First-principles data

| Compound | Space group | Method | Volume of the unit cell (hexagonal axes) [Å³] | Number of atoms in the cell |
|---|---|---|---|---|
| Cs₂HBr | R3m, No. 160 | r²SCAN+rVV10 | 461.2 | 12 |